Y2ScHf3N6 in C2/m; r2SCAN (remark: metallic, and in good metals electrons carry most of the heat); bulk over shear modulus: 1.35; longitudinal sound speed: 6.95 km/s; transverse sound speed: 4.24 km/s; mean sound speed: 4.69 km/s; Debye temperature: 602 K; minimum lattice thermal conductivity: 1.6 W/(m K)
Ag2Au3Zn4 in C2/m; r2SCAN (remark: metallic, and in good metals electrons carry most of the heat); bulk over shear modulus: 5.15; longitudinal sound speed: 3.50 km/s; transverse sound speed: 1.37 km/s; mean sound speed: 1.56 km/s; Debye temperature: 185 K; minimum lattice thermal conductivity: 0.55 W/(m K)
ordered SnTe0.2Se0.8 in C2/m; r2SCAN+rVV10 (remark: metallic, and in good metals electrons carry most of the heat); bulk over shear modulus: 1.67; longitudinal sound speed: 3.90 km/s; transverse sound speed: 2.25 km/s; mean sound speed: 2.50 km/s; Debye temperature: 246 K; minimum lattice thermal conductivity: 0.51 W/(m K)
Nb2PTe2 in R-3m; r2SCAN+rVV10 (remark: metallic, and in good metals electrons carry most of the heat); bulk over shear modulus: 2.06; longitudinal sound speed: 3.36 km/s; transverse sound speed: 1.82 km/s; mean sound speed: 2.03 km/s; Debye temperature: 212 K; minimum lattice thermal conductivity: 0.48 W/(m K)
CuIn2AsS2 in I-4m2; r2SCAN; bulk over shear modulus: 2.51; longitudinal sound speed: 4.48 km/s; transverse sound speed: 2.28 km/s; mean sound speed: 2.56 km/s; Debye temperature: 266 K; minimum lattice thermal conductivity: 0.61 W/(m K)
CaAgTeF in P4/nmm; r2SCAN; bulk over shear modulus: 2.22; longitudinal sound speed: 3.98 km/s; transverse sound speed: 2.11 km/s; mean sound speed: 2.36 km/s; Debye temperature: 256 K; minimum lattice thermal conductivity: 0.60 W/(m K)
Ti3Bi in P21/m; r2SCAN (remark: metallic, and in good metals electrons carry most of the heat); bulk over shear modulus: 2.33; longitudinal sound speed: 4.53 km/s; transverse sound speed: 2.37 km/s; mean sound speed: 2.65 km/s; Debye temperature: 296 K; minimum lattice thermal conductivity: 0.73 W/(m K)
TiRuPtZn in F-43m; r2SCAN (remark: metallic, and in good metals electrons carry most of the heat); bulk over shear modulus: 2.18; longitudinal sound speed: 5.45 km/s; transverse sound speed: 2.91 km/s; mean sound speed: 3.25 km/s; Debye temperature: 400 K; minimum lattice thermal conductivity: 1.1 W/(m K)
ordered Hg0.5Cd0.5Se in P3m1; r2SCAN+rVV10; bulk over shear modulus: 4.11; longitudinal sound speed: 3.22 km/s; transverse sound speed: 1.38 km/s; mean sound speed: 1.56 km/s; Debye temperature: 152 K; minimum lattice thermal conductivity: 0.36 W/(m K)
Sr6Cr2RuO12 in P-1; r2SCAN+U; bulk over shear modulus: 1.70; longitudinal sound speed: 6.64 km/s; transverse sound speed: 3.81 km/s; mean sound speed: 4.23 km/s; Debye temperature: 532 K; minimum lattice thermal conductivity: 1.4 W/(m K)
C11H12Cl2 in P-1; r2SCAN+rVV10; bulk over shear modulus: 1.59; longitudinal sound speed: 3.52 km/s; transverse sound speed: 2.06 km/s; mean sound speed: 2.28 km/s; Debye temperature: 314 K; minimum lattice thermal conductivity: 0.91 W/(m K)
Sc3MnNi2 in P4/mmm; r2SCAN (remark: metallic, and in good metals electrons carry most of the heat); bulk over shear modulus: 1.89; longitudinal sound speed: 5.48 km/s; transverse sound speed: 3.05 km/s; mean sound speed: 3.40 km/s; Debye temperature: 395 K; minimum lattice thermal conductivity: 0.98 W/(m K)
MnPt6Al5 in C2/m; r2SCAN (remark: metallic, and in good metals electrons carry most of the heat); bulk over shear modulus: 3.34; longitudinal sound speed: 4.60 km/s; transverse sound speed: 2.13 km/s; mean sound speed: 2.39 km/s; Debye temperature: 292 K; minimum lattice thermal conductivity: 0.83 W/(m K)
Co2SbTe in P-6m2; r2SCAN (remark: metallic, and in good metals electrons carry most of the heat); bulk over shear modulus: 1.69; longitudinal sound speed: 4.32 km/s; transverse sound speed: 2.49 km/s; mean sound speed: 2.76 km/s; Debye temperature: 312 K; minimum lattice thermal conductivity: 0.75 W/(m K)
MgCd2O3 in P-3m1; r2SCAN; bulk over shear modulus: 2.28; longitudinal sound speed: 5.87 km/s; transverse sound speed: 3.09 km/s; mean sound speed: 3.46 km/s; Debye temperature: 452 K; minimum lattice thermal conductivity: 1.3 W/(m K)
La2Y3In4 in P21/c; r2SCAN (remark: metallic, and in good metals electrons carry most of the heat); bulk over shear modulus: 1.78; longitudinal sound speed: 4.00 km/s; transverse sound speed: 2.27 km/s; mean sound speed: 2.52 km/s; Debye temperature: 240 K; minimum lattice thermal conductivity: 0.48 W/(m K)
Sc5TiAu4 in P4/mmm; r2SCAN (remark: metallic, and in good metals electrons carry most of the heat); bulk over shear modulus: 3.03; longitudinal sound speed: 4.05 km/s; transverse sound speed: 1.94 km/s; mean sound speed: 2.18 km/s; Debye temperature: 240 K; minimum lattice thermal conductivity: 0.60 W/(m K)
Sr5Pa3O12 in P-62m; r2SCAN (remark: metallic, and in good metals electrons carry most of the heat); bulk over shear modulus: 1.86; longitudinal sound speed: 4.98 km/s; transverse sound speed: 2.79 km/s; mean sound speed: 3.10 km/s; Debye temperature: 365 K; minimum lattice thermal conductivity: 0.92 W/(m K)
BaCa2Al in P4mm; r2SCAN (remark: metallic, and in good metals electrons carry most of the heat); bulk over shear modulus: 1.71; longitudinal sound speed: 3.69 km/s; transverse sound speed: 2.11 km/s; mean sound speed: 2.35 km/s; Debye temperature: 206 K; minimum lattice thermal conductivity: 0.38 W/(m K)
CuAl3As2Se2 in P-4m2; r2SCAN; bulk over shear modulus: 2.00; longitudinal sound speed: 5.40 km/s; transverse sound speed: 2.96 km/s; mean sound speed: 3.30 km/s; Debye temperature: 349 K; minimum lattice thermal conductivity: 0.80 W/(m K)
NaAlP2S6 in Fdd2; r2SCAN; bulk over shear modulus: 1.68; longitudinal sound speed: 4.34 km/s; transverse sound speed: 2.50 km/s; mean sound speed: 2.78 km/s; Debye temperature: 288 K; minimum lattice thermal conductivity: 0.63 W/(m K)
MgCr4S8 in R3m; r2SCAN (remark: metallic, and in good metals electrons carry most of the heat); bulk over shear modulus: 1.78; longitudinal sound speed: 5.58 km/s; transverse sound speed: 3.16 km/s; mean sound speed: 3.51 km/s; Debye temperature: 397 K; minimum lattice thermal conductivity: 0.95 W/(m K)
ScZr5Ga3 in P63/mcm; r2SCAN (remark: metallic, and in good metals electrons carry most of the heat); bulk over shear modulus: 1.89; longitudinal sound speed: 5.26 km/s; transverse sound speed: 2.93 km/s; mean sound speed: 3.26 km/s; Debye temperature: 358 K; minimum lattice thermal conductivity: 0.84 W/(m K)
LiOH·H2O in C2/m; r2SCAN+rVV10; bulk over shear modulus: 2.24; longitudinal sound speed: 6.25 km/s; transverse sound speed: 3.31 km/s; mean sound speed: 3.70 km/s; Debye temperature: 567 K; minimum lattice thermal conductivity: 1.9 W/(m K)
Sc6AlSb2 in P-62m; r2SCAN (remark: metallic, and in good metals electrons carry most of the heat); bulk over shear modulus: 1.76; longitudinal sound speed: 5.50 km/s; transverse sound speed: 3.13 km/s; mean sound speed: 3.47 km/s; Debye temperature: 362 K; minimum lattice thermal conductivity: 0.80 W/(m K)
Ni2CoSb in P4/mmm; r2SCAN (remark: metallic, and in good metals electrons carry most of the heat); bulk over shear modulus: 2.07; longitudinal sound speed: 5.50 km/s; transverse sound speed: 2.98 km/s; mean sound speed: 3.33 km/s; Debye temperature: 425 K; minimum lattice thermal conductivity: 1.2 W/(m K)
Rb3Ce2SnS6 in C2/m; r2SCAN+rVV10; bulk over shear modulus: 1.86; longitudinal sound speed: 4.26 km/s; transverse sound speed: 2.38 km/s; mean sound speed: 2.65 km/s; Debye temperature: 258 K; minimum lattice thermal conductivity: 0.53 W/(m K)
MnFe5 in Cmmm; r2SCAN (remark: metallic, and in good metals electrons carry most of the heat); bulk over shear modulus: 2.36; longitudinal sound speed: 5.57 km/s; transverse sound speed: 2.90 km/s; mean sound speed: 3.25 km/s; Debye temperature: 419 K; minimum lattice thermal conductivity: 1.2 W/(m K)
Cs2Li2TiSe4 in C222; r2SCAN+rVV10; bulk over shear modulus: 1.54; longitudinal sound speed: 3.06 km/s; transverse sound speed: 1.81 km/s; mean sound speed: 2.00 km/s; Debye temperature: 192 K; minimum lattice thermal conductivity: 0.39 W/(m K)
Ca2MgAgN in P4/mmm; r2SCAN (remark: metallic, and in good metals electrons carry most of the heat); bulk over shear modulus: 1.81; longitudinal sound speed: 5.31 km/s; transverse sound speed: 2.99 km/s; mean sound speed: 3.33 km/s; Debye temperature: 362 K; minimum lattice thermal conductivity: 0.84 W/(m K)
Rh5GaAl2 in Pbam; r2SCAN (remark: metallic, and in good metals electrons carry most of the heat); bulk over shear modulus: 2.20; longitudinal sound speed: 6.04 km/s; transverse sound speed: 3.21 km/s; mean sound speed: 3.59 km/s; Debye temperature: 448 K; minimum lattice thermal conductivity: 1.2 W/(m K)
MnRhPdGa in I-4m2; r2SCAN (remark: metallic, and in good metals electrons carry most of the heat); bulk over shear modulus: 2.47; longitudinal sound speed: 5.27 km/s; transverse sound speed: 2.70 km/s; mean sound speed: 3.02 km/s; Debye temperature: 373 K; minimum lattice thermal conductivity: 1.0 W/(m K)